According to PBEsol+DMFT at 600 K with a fixed double counting, Fe3 N3 Ti2 in I4/mmm, tetragonal (double counting: fixed, bands: pbesol, kelvin: 600) has a magnetic ions' share of the states at the poorer edge of the gap by DMFT, taken as 0 if there is no gap or a wide band sets it of 0.00 % and a mean lasting moment of the Fe atoms by DMFT of 1.72 μB.